HfZrC (R3m, No. 160), (10-17) facet | r2SCAN | γ_surf: 1.99 J m⁻²
Li3Ba2NbN4 (C2/c, No. 15), (11-1) facet | r²SCAN+rVV10 (remark: perhaps lowered by a distortion) | γ_surf: 0.93 J m⁻²
Ti2RuAl (Pmma, No. 51), (112) facet | PBEsol | γ_surf: 2.03 J m⁻²
CuCdAlTe3 (C222, No. 21), (301) facet | r2SCAN | γ_surf: 0.36 J m⁻²
OsW7S16 (Cm, No. 8), (001) facet, alternative termination | r²SCAN+rVV10 | γ_surf: 0.19 J m⁻²
HfPd5Cu2 (I4/mmm, No. 139), (100) facet, slab thickness = 10.0 Å | r2SCAN | γ_surf: 1.85 J m⁻²
ScAlCO (R-3m), (01-12) surface, ending in Al over O | r2SCAN | γ_surf: 1.61 J m⁻²
BaHg (Pm-3m), (211) surface | r2SCAN | γ_surf: 0.50 J m⁻²
W2GeSi3 (Immm, No. 71), (010) facet, slab thickness = 11.9 Å | LDA (remark: doubtful: it includes the strain energy of another functional's geometry) | γ_surf: 2.57 J m⁻²
Ni27Au14Ge10 (P-3, No. 147), (0001) facet | r2SCAN | γ_surf: 0.69 J m⁻²
double perovskite Ba2CaTeO6, (111) facet | r2SCAN | γ_surf: 1.22 J m⁻²
Hf8RuTe6 (Pmmn, No. 59), (001) facet | r2SCAN | γ_surf: 0.55 J m⁻²
GaSiS3 (P-31m), (10-13) surface | r²SCAN+rVV10 | γ_surf: 0.27 J m⁻²
Sc3PtSi3 (Pnma, No. 62), (312) facet | r2SCAN | γ_surf: 1.55 J m⁻²
TaW2B (I41/amd, No. 141), (114) facet | r2SCAN | γ_surf: 3.56 J m⁻²
SnNb2O6 (C2/c), (100) surface, ending in half a plane of Sn over O | r2SCAN | γ_surf: 0.43 J m⁻²
Heusler Ir2MnAl (Fm-3m), (331) surface | r2SCAN | γ_surf: 2.54 J m⁻²
Ca2CdO3 (Cmcm, No. 63), (001) facet | r2SCAN | γ_surf: 0.67 J m⁻²
In2Se (P-3m1, No. 164), (01-12) facet | r²SCAN+rVV10 | γ_surf: 0.40 J m⁻²
BaSn3S4 (P21/c), (100) surface | r²SCAN+rVV10 | γ_surf: 0.29 J m⁻²
KMoO3 (Cmmm, No. 65), (131) facet | r2SCAN | γ_surf: 0.32 J m⁻²
MgW4Ir5 (P4/mmm, No. 123), (110) facet, slab thickness = 5.9 Å | r²SCAN+D3(BJ) (remark: doubtful: it includes the strain energy of another functional's geometry) | γ_surf: 3.75 J m⁻²
Rb4Au2O (C2/m), (010) surface, 10.8 Å film | vdW-DF-cx (remark: doubtful: it includes the strain energy of another functional's geometry) | γ_surf: 0.38 J m⁻²
BaCa2Ti2O7 (I4/mmm), (001) surface | r2SCAN | γ_surf: 0.94 J m⁻²
Na2Se (P63/mmc, No. 194), (10-10) facet | r2SCAN (remark: perhaps lowered by a distortion) | γ_surf: 0.31 J m⁻²
CoPdCuSn (P3m1, No. 156), (11-20) facet, slab thickness = 7.8 Å | PBEsol | γ_surf: 0.46 J m⁻²
orthorhombic WF6, (101) facet | r²SCAN+rVV10 | γ_surf: 0.13 J m⁻²
hexagonal YGaO3 (P63cm), (10-10) surface, ending in O over YGaO, O and YGaO3 | r2SCAN | γ_surf: 1.11 J m⁻²
CsLiGe2 (Fd-3m, No. 227), (210) facet | r2SCAN (remark: perhaps lowered by a distortion) | γ_surf: 0.35 J m⁻²
Na3CuTa4O12 (Pm, No. 6), (10-1) facet | r2SCAN (remark: may be polar) | γ_surf: 0.94 J m⁻²
CaMg7Ga16Si8As32 (I-42m, No. 121), (110) facet | r2SCAN | γ_surf: 0.68 J m⁻²
LaC6N9 (Cmcm, No. 63), (001) facet | r2SCAN | γ_surf: 0.10 J m⁻²